{"compound": "ZrNiAl", "space_group": "P-62m", "system": "(10-11) surface, sites: 1", "method": "RPA, on RPBE's structures", "adsorption energy of CH3 in the random phase approximation [eV]": -0.33}
{"compound": "rhombohedral Li6LaSb3", "space_group": "R-3m, #166", "method": "DFT-r2SCAN", "B0 [GPa]": 40}
{"compound": "Au(111) on SnO2(100) (rutile structure)", "measured": "Au on SnO2: Schottky barrier for electrons 0.98 eV (298 K, photoresponse)", "method": "r²SCAN+rVV10 with HSE06 band edges", "n-type Schottky barrier [eV]": -0.331}
{"compound": "tetragonal ThBiSb", "space_group": "I4/mmm, #139", "method": "r²SCAN+rVV10", "density [g cm⁻³]": 10.11, "energy relative to competing phases [meV per atom]": 28, "cohesive energy [eV per atom]": 4.71, "Fermi-level density of states [per eV per atom]": 0.30}